orthorhombic MnCr2WO8 in #65 by r2SCAN meta-GGA (remark: not the ground state) -> cell volume 242.2 Å³, number of atoms in the cell 24
hexagonal CuIn2SnO6 in #187 by DFT (PBEsol) -> cell volume 125.2 Å³, number of formula units Z 1